Calculated properties

formula	symmetry	functional	result
monoclinic C14H18Au2Cl4N2	C2/m	rVV10	cell volume 885.4 Å³; number of atoms in the cell 80
trigonal Co1 Mn1 S2	P-3m1	PET-OMat-S (machine-learned potential)	cell volume (Z = 1) 55.84 Å³
bcc Ga	Im-3m	DFT-PBEsol	cell volume (2 atoms) 36.24 Å³
tetragonal Cd2 O4 Ti1	P4322	DFT-HSE06	cell volume 364.0 Å³; number of formula units Z 4
trigonal Hg1 S1 Te3 Zn3	P3m1	PBEsol+U	cell volume 215.7 Å³; number of formula units Z 1; volume per atom 26.96 Å³
HgIn	R-3m	DFT-PBE	cell volume (hexagonal axes, Z = 3) 162.8 Å³; volume per atom 27.13 Å³
orthorhombic Ca1 Sn5 Sr2	Cmcm	DFT-r2SCAN	cell volume (Z = 4) 976.0 Å³
monoclinic K1 P1 Se5 Ti1	C2/m	r²SCAN+rVV10	cell volume 881.0 Å³; number of formula units Z 4; volume per atom 27.53 Å³
monoclinic Bi1 Fe1 O6 Sr2	P21/c	DFT-r2SCAN	cell volume 264.4 Å³; number of atoms in the cell 20; volume per atom 13.22 Å³
rhombohedral Pt3 V1 Y2	R-3m	HSE12s	cell volume (hexagonal axes, 18 atoms) 338.8 Å³; volume per atom 18.82 Å³
rhombohedral Ba4 S1 Se3	R-3m	MS-PBEl	cell volume (hexagonal axes) 876.5 Å³; number of atoms in the cell 24; volume per atom 36.52 Å³
Cs2TlBi2	C2/c	r²SCAN+rVV10	cell volume (Z = 4) 895.8 Å³; volume per atom 44.79 Å³
V4Ru8Ga3Si	Pmmm	DFT-PBEsol	cell volume 209.6 Å³; number of atoms in the cell 16
Hf3N2	Immm	DFT-r2SCAN	cell volume 139.4 Å³; number of formula units Z 2
trigonal Al2 Ga1 In1 O6	P-3m1	vdW-DF-C09	cell volume 104.4 Å³; number of formula units Z 1
monoclinic Ge1 In1 Ni1	P21/m	DFT-r2SCAN	cell volume (Z = 6) 317.2 Å³